Task: estimate the r²SCAN result for LaCoC2H (Amm2).
Answer: volume of the conventional unit cell (Z = 2) 111.2 Å³

Q: What does r²SCAN give for Ca4Al2As2Se3 (R-3m, no. 166)?
A: The volume of the conventional unit cell (hexagonal axes) is 816.8 Å³ and the number of formula units Z is 3.

Task: estimate the PBEsol result for CdHg2SeTe2 (Cmc21, no. 36).
Answer: volume of the conventional unit cell (Z = 4) 776.0 Å³

Q: What does r2SCAN+rVV10 give for Na2Lu8Au9 (I4/mmm, no. 139)?
A: The volume of the conventional unit cell is 831.4 Å³, the number of formula units Z is 2 and the volume per atom is 21.88 Å³.

Task: estimate the PBE+D3(BJ) result for LiAg2 (P6/mmm, no. 191).
Answer: volume of the conventional unit cell (Z = 1) 51.01 Å³

Task: estimate the PET-OMat-S (machine-learned potential) result for CdZn3S4 (Pm, no. 6).
Answer: volume of the conventional unit cell 172.9 Å³, number of formula units Z 1 and volume per atom 21.62 Å³

Q: What does r²SCAN give for FeB-type TiSi (Pnma)?
A: The volume of the conventional unit cell (Z = 4) is 117.9 Å³.

Task: estimate the PET-OMat-S (machine-learned potential) result for AuMnSi (F-43m).
Answer: volume of the conventional unit cell 216.9 Å³, number of atoms in the cell 12 and volume per atom 18.08 Å³

Q: What does HSE06 give for Mg3Zr2 (R-3m, no. 166)?
A: The volume of the conventional unit cell (hexagonal axes) is 352.4 Å³ and the number of atoms in the cell is 15.

Task: estimate the r²SCAN result for MgAu2P4 (I41/a, no. 88).
Answer: volume of the conventional unit cell (28 atoms) 620.8 Å³

Q: What does r2SCAN+rVV10 give for Ag2InGaSe2S2 (C2, no. 5)?
A: The volume of the conventional unit cell is 387.7 Å³, the number of atoms in the cell is 16 and the volume per atom is 24.23 Å³.

Task: estimate the PBEsol result for CoPtSi2 (Pmc21, no. 26).
Answer: volume of the conventional unit cell (Z = 2) 105.1 Å³